Crystal & Space group & Theory & Remark & Result \\
\hline
tetragonal TbMgSb & I4/mmm, #139 & r2SCAN+rVV10 & - & mass density 6.82 g cm⁻³; energy above the lowest-energy combination of other phases 52 meV per atom; total DOS at the Fermi energy 0.33 per eV per atom \\
hexagonal LaPt$_3$AuB & P6/mmm, #191 & DFT (r2SCAN) & metallic, and in good metals electrons carry most of the heat & bulk-to-shear modulus ratio 3.12; longitudinal wave speed c$_L$ 4.02 km/s; sound velocity v$_T$ (shear mode) 1.91 km/s; Debye-averaged speed of sound 2.15 km/s; θ$_D$ 248 K; minimum phonon thermal conductivity 0.66 W/(m·K) \\
monoclinic CsRb$_3$Pd$_2$Te$_4$ & C2, #5 & hybrid DFT (HSE06) & doubtful: it includes the strain energy of another functional's geometry & energy of mixing ΔE$_{mix}$ (reference states: Cs$_2$PdTe$_2$ and Rb$_2$PdTe$_2$, both in space group Immm) 2.731 meV per atom \\
cubic Pd$_4$Al & P2$_1$3, #198 & DFT (r2SCAN) & metallic, and in good metals electrons carry most of the heat & bulk-to-shear modulus ratio 3.94; longitudinal wave speed c$_L$ 4.81 km/s; sound velocity v$_T$ (shear mode) 2.09 km/s; Debye-averaged speed of sound 2.36 km/s; θ$_D$ 287 K; minimum phonon thermal conductivity 0.83 W/(m·K) \\